First-principles data

When ZnTe(110) with a MoSi₂ overlayer is calculated with r2SCAN, the interface energy is 2.02 J/m². We ran r2SCAN on c-BN(110) with a RhGe overlayer and found that its interface energy is 4.13 J/m². We ran r2SCAN on RhGe on AlP(110) and found that its interface energy is 0.809 J/m². We ran r2SCAN on Ti5Ge3 on CdSe(0001) and found that its interface energy is -0.15 J/m². We ran r2SCAN on PdCu on Ge(111) and found that its interface energy is -0.36 J/m². When InGaAs₂(001) with a Ti₂N overlayer is calculated with r2SCAN, the interface energy is 0.27 J/m². We ran r2SCAN on GaSb(110) with a PdSi overlayer and found that its interface energy is 0.43 J/m². When 4H-SiC(0001̄) with a Nb₃Ga overlayer is calculated with r2SCAN, the interface energy is 1.38 J/m².